Heusler Co2MnSb (Fm-3m)
functional: PBE
total magnetic moment per formula unit: 5.95 μB

Hf4Ru3Co (Pmmm)
functional: MS0
total magnetic moment per formula unit: 1.29 μB

Fe6AgNi (P-6m2)
functional: revTPSS
remark: another spin order may be lower
total magnetic moment per formula unit: 15.44 μB

Lu2BeO4 (P21)
functional: r2SCAN
total magnetic moment per formula unit: 0.00 μB